[G0W0 from r2SCAN] Mo3KS3 (#176): excited-electron lifetime at 2 eV from one-shot GW = 29.7 fs, hot-electron inelastic mean free path at 2 eV calculated with G0W0 = 6.0 nm, hot-electron inelastic mean free path at 5 eV calculated with G0W0 = 1.5 nm
[G0W0 from r2SCAN] CuTe2 (#62), start: r²SCAN: excited-electron lifetime at 2 eV from one-shot GW = 3.9 fs, hot-electron inelastic mean free path at 2 eV calculated with G0W0 = 1.5 nm, τ_h at 2 eV (G₀W₀) = 5.5 fs, inelastic scattering length of holes at 2 eV in the G0W0 approximation = 2.9 nm, hot-electron inelastic mean free path at 5 eV calculated with G0W0 = 2.0 nm